Computed values

According to HSE06, Ti2Ni2GaBi (I-42d) has a calculated band gap of 0.59 eV.

At the r2SCAN level, RbAuS2 (P4/mbm) shows a calculated band gap of 1.38 eV.